{"compound": "Si5O4Se6", "space_group": "I-4", "method": "PBEsol's harmonic phonons, and in part a learned potential's expansion of a structure that it relaxed and DFT didn't", "bandgap shift ΔEg due to zero-point motion [meV]": -338, "change in the energy gap at 300 K from its clamped-nuclei value [meV]": -543, "dE_g/dT near 300 K [meV/K]": -1.020}
{"compound": "HgThV2O8", "space_group": "I-4m2", "method": "r2SCAN + spin-orbit coupling", "spin splitting of the valence band [meV]": 50, "CB spin splitting [meV]": 0.00}
{"compound": "SrAu2Te2", "space_group": "P-3m1", "method": "r2SCAN+rVV10", "bulk modulus B0 [GPa]": 43}
{"compound": "LiIn3P2Te2", "space_group": "P-4m2", "method": "PBEsol", "ρ [g/cm³]": 4.880, "⟨dNN⟩ [Å]": 2.613, "a [Å]": 4.269}